Crystal & Space group & Theory & Result \\
\hline
Ir$_3$Ru$_3$Zr$_2$HfSc$_3$ & Imm2 & HSE06 & unit cell volume (24 atoms) 403.3 Å³ \\
Nb$_2$Sb$_3$O$_{11}$B & P$\bar{1}$ & r2SCAN & unit cell volume 466.1 Å³; number of formula units Z 2 \\
Ni$_2$PdMoGe$_2$ & P4mm & PBEsol & unit cell volume (Z = 1) 80.11 Å³ \\
α-aluminium oxide & R$\bar{3}$c & PBE & unit cell volume (hexagonal axes, 30 atoms) 265.1 Å³ \\